DFT results

Q: What does G₀W₀@r2SCAN give for Li2FeO4 (space group Fd-3m) (start: r²SCAN)?
A: The r2SCAN+G0W0 band gap is 2.39 eV, the smallest same-spin direct gap from G0W0 on top of r²SCAN is 2.39 eV, the spin splitting of the conduction band edge (r2SCAN+G0W0) is 0.00 eV and the energy separation between the spin-up and spin-down valence band maxima in single-shot GW starting from r2SCAN is 0.00 eV.

Q: What does G₀W₀@r2SCAN give for Mg3NiO4 (space group Pm-3m, no. 221) (start: r²SCAN)?
A: The r2SCAN+G0W0 band gap is 4.50 eV, the smallest same-spin direct gap from G0W0 on top of r²SCAN is 4.51 eV, the spin splitting of the conduction band edge (r2SCAN+G0W0) is 0.00 eV and the energy separation between the spin-up and spin-down valence band maxima in single-shot GW starting from r2SCAN is 0.00 eV.